compound & space group & case & functional & remark & surface energy σ [J m-2] \\
\hline
silver arsenide (Ag$_8$As) & I4/mmm, #139 & (100) surface plane, slab thickness = 13.0 Å & r²SCAN & - & 1.01 \\
Ta$_2$Nb$_2$Ru intermetallic & I4/mmm, #139 & (110) surface plane, slab thickness = 6.8 Å & r2SCAN+rVV10 & - & 2.91 \\
barium manganate(V) & R$\bar{3}$m, #166 & (01$\bar{1}$5) surface plane & r²SCAN & - & 0.61 \\
lithium zinc aluminum selenide (Li$_{16}$Zn$_8$Al$_{16}$Se$_{39}$) & P1, #1 & (010) surface plane & r2SCAN+rVV10 & perhaps lowered by a distortion & 0.71 \\
Ta$_3$Mo intermetallic & P4/nmm, #129 & (100) surface plane, slab thickness = 9.7 Å & GGA-PBEsol & - & 3.27 \\
KBaGdWO$_6$ (210) & F$\bar{4}$3m, #216 & - & r²SCAN & - & 1.17 \\
TiGeO$_4$ (100) & I$\bar{4}$m2, #119 & slab thickness = 3.7 Å & r²SCAN & - & 0.74 \\
YRh$_3$ intermetallic & R$\bar{3}$m, #166 & (10$\bar{1}$1) surface plane & r²SCAN & - & 1.96 \\